Crystal, Symmetry, Case, Method, Remark, Result
LaZnPO, P4/nmm, electrons, r2SCAN+SOC, "The undoped crystal's own electrons and holes change the coefficient by 10 μV/K or more up to 10¹⁸ per cm³ at 900 K, and the second set's often at heavier doping and lower temperature too. Those values hang on the gap, and on giving electrons and holes the same relaxation time. r2SCAN usually makes a gap too narrow. HSE06 gives these bands a gap of 1.40 eV", maximum PF/τ at 300 K 3.1 ×10¹⁰ W/(m K² s); maximum PF/τ at 600 K 8.6 ×10¹⁰ W/(m K² s); maximum PF/τ at 900 K 15 ×10¹⁰ W/(m K² s)
silicon monoselenide, "Cmc2_1, no. 36", negative charge carriers (e⁻), r2SCAN+SOC, "The undoped crystal's own electrons and holes change the coefficient by 10 μV/K or more up to 10¹⁸ per cm³ at 600 K and up to 10¹⁹ at 900 K, and the second set's often at heavier doping and lower temperature too. Those values hang on the gap, and on giving electrons and holes the same relaxation time. r2SCAN usually makes a gap too narrow. HSE06 gives these bands a gap of 1.01 eV", maximum PF/τ at 300 K 6.1 ×10¹⁰ W/(m K² s); maximum PF/τ at 600 K 17 ×10¹⁰ W/(m K² s); maximum PF/τ at 900 K 35 ×10¹⁰ W/(m K² s)
Ag2HfAs2O6, "C2/m, no. 12", p-type carriers, r2SCAN+SOC, -, maximum PF/τ at 300 K 4.5 ×10¹⁰ W/(m K² s); maximum PF/τ at 600 K 12 ×10¹⁰ W/(m K² s); maximum PF/τ at 900 K 20 ×10¹⁰ W/(m K² s)
ordered PbZr0.5Ti0.5O3, "I4mm, no. 107", negative charge carriers (e⁻), r2SCAN+SOC, -, maximum PF/τ at 300 K 14 ×10¹⁰ W/(m K² s); maximum PF/τ at 600 K 30 ×10¹⁰ W/(m K² s); maximum PF/τ at 900 K 43 ×10¹⁰ W/(m K² s)
Te2O5, P21, holes, HSE06+SOC, -, maximum PF/τ at 300 K 11 ×10¹⁰ W/(m K² s); maximum PF/τ at 600 K 18 ×10¹⁰ W/(m K² s); maximum PF/τ at 900 K 22 ×10¹⁰ W/(m K² s)
AgMgGaTe3, "Cm, no. 8", p-type carriers, r2SCAN+SOC, "The undoped crystal's own electrons and holes change the coefficient by 10 μV/K or more up to 10¹⁸ per cm³ at 600 K and up to 10¹⁹ at 900 K, and the second set's often at heavier doping and lower temperature too. Those values, of which some even have their sign reversed, hang on the gap, and on giving electrons and holes the same relaxation time. r2SCAN usually makes a gap too narrow. HSE06 gives these bands a gap of 0.97 eV", maximum PF/τ at 300 K 11 ×10¹⁰ W/(m K² s); maximum PF/τ at 600 K 21 ×10¹⁰ W/(m K² s); maximum PF/τ at 900 K 30 ×10¹⁰ W/(m K² s)
AgZn2GaO4, "I-42m, no. 121", negative charge carriers (e⁻), r2SCAN+SOC, "The undoped crystal's own electrons and holes change the coefficient by 10 μV/K or more up to 10¹⁸ per cm³ at 600 K and up to 10¹⁹ at 900 K, and the second set's often at heavier doping and lower temperature too. Those values hang on the gap, and on giving electrons and holes the same relaxation time. r2SCAN usually makes a gap too narrow. HSE06 gives these bands a gap of 1.60 eV", maximum PF/τ at 300 K 1.7 ×10¹⁰ W/(m K² s); maximum PF/τ at 600 K 4.7 ×10¹⁰ W/(m K² s); maximum PF/τ at 900 K 8.6 ×10¹⁰ W/(m K² s)
Cs2Cd(SeO3)2, "R-3m, no. 166", negative charge carriers (e⁻), HSE06+SOC, -, maximum PF/τ at 300 K 4.2 ×10¹⁰ W/(m K² s); maximum PF/τ at 600 K 10 ×10¹⁰ W/(m K² s); maximum PF/τ at 900 K 15 ×10¹⁰ W/(m K² s)
NbO2F, Ima2, electrons, r2SCAN+SOC, -, maximum PF/τ at 300 K 16 ×10¹⁰ W/(m K² s); maximum PF/τ at 600 K 30 ×10¹⁰ W/(m K² s); maximum PF/τ at 900 K 46 ×10¹⁰ W/(m K² s)
strontium metaborate, "P2_1/c, no. 14", p-type carriers, HSE06+SOC, "The holes are so heavy that they may hop rather than move in bands, which the calculation assumes", maximum PF/τ at 300 K 12 ×10¹⁰ W/(m K² s); maximum PF/τ at 600 K 13 ×10¹⁰ W/(m K² s); maximum PF/τ at 900 K 13 ×10¹⁰ W/(m K² s)
BiPtSbO6, "P-31c, no. 163", negative charge carriers (e⁻), HSE06+SOC, -, maximum PF/τ at 300 K 19 ×10¹⁰ W/(m K² s); maximum PF/τ at 600 K 37 ×10¹⁰ W/(m K² s); maximum PF/τ at 900 K 44 ×10¹⁰ W/(m K² s)
Ti3Pt4Sb4, "I-42m, no. 121", p-type carriers, r2SCAN+SOC, "The undoped crystal's own electrons and holes change the coefficient by 10 μV/K or more up to 10¹⁹ per cm³ at 900 K, and the second set's often at heavier doping and lower temperature too. Those values hang on the gap, and on giving electrons and holes the same relaxation time. HSE06 gives these bands a gap of 1.37 eV", maximum PF/τ at 300 K 19 ×10¹⁰ W/(m K² s); maximum PF/τ at 600 K 38 ×10¹⁰ W/(m K² s); maximum PF/τ at 900 K 47 ×10¹⁰ W/(m K² s)
Pd3TlH, "Pm-3m, no. 221", p-type carriers, HSE06+SOC, -, maximum PF/τ at 300 K 1.4 ×10¹⁰ W/(m K² s); maximum PF/τ at 600 K 5.4 ×10¹⁰ W/(m K² s); maximum PF/τ at 900 K 12 ×10¹⁰ W/(m K² s)
Nb2Co2GaSb, I-42d, holes, HSE06+SOC, -, maximum PF/τ at 300 K with a Seebeck coefficient of at least 100 μV/K in magnitude 7.5 ×10¹⁰ W/(m K² s)
HoNbO4, C2/c, electrons, HSE06 hybrid DFT, -, maximum PF/τ at 300 K 17 ×10¹⁰ W/(m K² s); maximum PF/τ at 600 K 37 ×10¹⁰ W/(m K² s); maximum PF/τ at 900 K 44 ×10¹⁰ W/(m K² s)
Cu2MgSnS4, I-42m, electrons, HSE06+SOC, -, maximum PF/τ at 600 K with a Seebeck coefficient of at least 100 μV/K in magnitude 4.9 ×10¹⁰ W/(m K² s); maximum PF/τ at 900 K with a Seebeck coefficient of at least 100 μV/K in magnitude 9.6 ×10¹⁰ W/(m K² s)
silver zinc tin sulfide, "I-4, no. 82", p-type carriers, r2SCAN+SOC, "The undoped crystal's own electrons and holes change the coefficient by 10 μV/K or more up to 10¹⁸ per cm³ at 900 K, and the second set's often at heavier doping and lower temperature too. Those values hang on the gap, and on giving electrons and holes the same relaxation time. r2SCAN usually makes a gap too narrow. HSE06 gives these bands a gap of 1.63 eV", maximum PF/τ at 300 K with a Seebeck coefficient of at least 100 μV/K in magnitude 11 ×10¹⁰ W/(m K² s)
vacancy-ordered double perovskite cesium zirconium chloride, -, p-type carriers, HSE06+SOC, -, maximum PF/τ at 300 K 26 ×10¹⁰ W/(m K² s); maximum PF/τ at 600 K 41 ×10¹⁰ W/(m K² s); maximum PF/τ at 900 K 46 ×10¹⁰ W/(m K² s)
BaCa2Sb2, "P-3m1, no. 164", negative charge carriers (e⁻), HSE06+SOC, -, maximum PF/τ at 300 K 11 ×10¹⁰ W/(m K² s); maximum PF/τ at 600 K 29 ×10¹⁰ W/(m K² s); maximum PF/τ at 900 K 46 ×10¹⁰ W/(m K² s)
K3Sb2(NO3)2F7, "C2/m, no. 12", p-type carriers, r2SCAN+SOC, "The holes are so heavy that they may hop rather than move in bands, which the calculation assumes", maximum PF/τ at 300 K 2.3 ×10¹⁰ W/(m K² s); maximum PF/τ at 600 K 2.3 ×10¹⁰ W/(m K² s); maximum PF/τ at 900 K 2.5 ×10¹⁰ W/(m K² s)
barium gallate, "Ama2, no. 40", negative charge carriers (e⁻), r2SCAN+SOC, -, maximum PF/τ at 300 K 2.6 ×10¹⁰ W/(m K² s); maximum PF/τ at 600 K 7.1 ×10¹⁰ W/(m K² s); maximum PF/τ at 900 K 13 ×10¹⁰ W/(m K² s)
defect chalcopyrite cadmium gallium selenide, -, negative charge carriers (e⁻), HSE06+SOC, -, maximum PF/τ at 300 K 1.7 ×10¹⁰ W/(m K² s); maximum PF/τ at 600 K 4.6 ×10¹⁰ W/(m K² s); maximum PF/τ at 900 K 8.3 ×10¹⁰ W/(m K² s)
SrCa2Te3, P-3m1, holes, r2SCAN+SOC, -, maximum PF/τ at 300 K 5.1 ×10¹⁰ W/(m K² s); maximum PF/τ at 600 K 13 ×10¹⁰ W/(m K² s); maximum PF/τ at 900 K 21 ×10¹⁰ W/(m K² s)
ordered Ba0.8Sr0.2F2, "I4/m, no. 87", negative charge carriers (e⁻), r2SCAN+SOC, -, maximum PF/τ at 300 K 3.0 ×10¹⁰ W/(m K² s); maximum PF/τ at 600 K 8.3 ×10¹⁰ W/(m K² s); maximum PF/τ at 900 K 15 ×10¹⁰ W/(m K² s)